[SevenNet-0 (machine-learned potential)] Hf2TiSe6 (space group Immm) (remark: doubtful: it relaxed to a cell whose proportions differ from the given one's by over 8%): cell volume V (18 atoms) = 410.4 Å³
[MACE-MPA-0 (machine-learned potential)] MnRuRhGe (space group F-43m): unit cell volume (Z = 4) = 222.0 Å³
[rev-vdW-DF2] LaFCl2 (space group P63/mmc): volume of the conventional unit cell (8 atoms) = 191.4 Å³, volume per atom = 23.92 Å³
[HISS] rutile-type IrO2: conventional cell volume (Z = 2) = 61.91 Å³
[N12] ZnCdHg6S4Te2Se2 (space group Cm): volume of the unit cell = 895.1 Å³, number of atoms in the cell = 32, volume per atom = 27.97 Å³
[HSEsol] PtAl5 (space group I4/mcm): unit cell volume = 397.5 Å³, number of atoms in the cell = 24, volume per atom = 16.56 Å³
[r2SCAN meta-GGA] HoPd5Al2 (space group I4/mmm): unit cell volume (16 atoms) = 248.8 Å³
[DFT (PBEsol)] BiScO3 (space group R3m): cell volume V (hexagonal axes) = 212.9 Å³, number of atoms in the cell = 15
[PET-OMat-S (machine-learned potential)] In3Sb2 (space group P-3m1): volume of the unit cell (5 atoms) = 159.3 Å³, volume per atom = 31.86 Å³
[r2SCAN+rVV10] CsLuS2 (space group R-3m): unit-cell volume (hexagonal axes, 12 atoms) = 327.5 Å³
[r2SCAN meta-GGA] ZrNbC2 (space group Pmmn): unit cell volume (Z = 2) = 96.75 Å³
[MACE-MPA-0 (machine-learned potential)] EuPtGe3 (space group I4mm): unit cell volume = 207.1 Å³, number of formula units Z = 2, volume per atom = 20.71 Å³
[HSE06 hybrid DFT] SrLaAlGeO6 (space group F-43m): cell volume V (40 atoms) = 435.2 Å³
[DFT (PBE)] ScZn3 (space group P63/mmc): cell volume = 133.3 Å³, number of formula units Z = 2
[PET-MAD-S 1.6 (machine-learned potential)] LiB6C (space group Amm2): cell volume V = 237.4 Å³, number of atoms in the cell = 32, volume per atom = 7.420 Å³
[r2SCAN meta-GGA] BaLa3Al4Ge2 (space group Amm2): conventional cell volume (Z = 2) = 546.4 Å³
[r2SCAN+U] RbZrVF7 (space group Cmcm): conventional cell volume = 607.2 Å³, number of atoms in the cell = 40
[HSE06 hybrid DFT] HfPd3 (space group Pm-3m): unit cell volume = 63.15 Å³, number of formula units Z = 1
[r2SCAN meta-GGA] Sc4BiTe2Se (space group I4/mmm): cell volume V (Z = 2) = 396.9 Å³
[SevenNet-0 (machine-learned potential)] TiTa2Sb (space group P42/mmc): unit cell volume = 147.5 Å³, number of atoms in the cell = 8
[DFT (PBEsol)] Zn5HgSTe5 (space group Cm): unit cell volume = 656.8 Å³, number of formula units Z = 2
[r2SCAN+rVV10] Y2P (space group P-3m1): volume of the unit cell (Z = 1) = 83.49 Å³, volume per atom = 27.83 Å³
[DFT (PBEsol)] BeCdO2 (space group Pmn21): cell volume (Z = 2) = 81.65 Å³
[PET-OMat-S (machine-learned potential)] MgYAuCd (space group F-43m): cell volume V (16 atoms) = 349.0 Å³, volume per atom = 21.81 Å³
[r2SCAN meta-GGA] AgGaGeO4 (space group R3c): cell volume (hexagonal axes) = 2499 Å³, number of atoms in the cell = 126
[HSE06 hybrid DFT] KLiWO4 (space group I-4): unit cell volume = 272.4 Å³, number of formula units Z = 2, volume per atom = 19.45 Å³
[MACE-MPA-0+D3(BJ) (machine-learned potential)] NaSnN (space group P63mc): conventional cell volume (Z = 2) = 103.1 Å³, volume per atom = 17.19 Å³
[DFT (PBEsol)] Pt3Mg2Cu (space group P-3m1): volume of the conventional unit cell = 89.44 Å³, number of atoms in the cell = 6
[r2SCAN-L] TiTa4Hf5 (space group P4/mmm): unit cell volume = 200.6 Å³, number of atoms in the cell = 10, volume per atom = 20.05 Å³
[r2SCAN meta-GGA] LaEu3V4O16 (space group C222): unit cell volume (Z = 2) = 683.5 Å³
[r2SCAN meta-GGA] Cu4Ge2S2TeSe3 (space group P1): unit cell volume = 255.4 Å³, number of formula units Z = 1
[HISS] Sc6As5Se (space group C2/m): cell volume V = 487.7 Å³, number of formula units Z = 2